When C<sub>12</sub>H<sub>9</sub>FOS<sub>2</sub> [P2<sub>1</sub>, #4] is calculated with r²SCAN+rVV10, the formation energy is -0.1 eV per atom.

When CsKOsBr6 [C2] is calculated with r²SCAN+rVV10, the magnetic moment is 0.0 μB per atom.

When LiSbPo2 [C2/c] is calculated with r²SCAN+rVV10, the electrons per atom (filled shells, Sb 5s) is 1.9, the band centre from the Fermi level (filled shells, Sb 5s) is -8.89 eV, the electrons per atom (filled shells, Sb 5p) is 2.9, the band centre from the Fermi level (filled shells, Sb 5p) is -3.28 eV, the electrons per atom (filled shells, Po 6p) is 4.5 and the band centre from the Fermi level (filled shells, Po 6p) is -2.14 eV.

When Sr<sub>11</sub>Ru<sub>4</sub>O<sub>24</sub> [I4<sub>1</sub>/a, #88] is calculated with HSE06, the electronic permittivity is 5.28, the refractive index is 2.30, the birefringence is 0.037, the reflectance below the gap is 0.155 and the electronic polarisability is 76.2 Å³ per formula unit.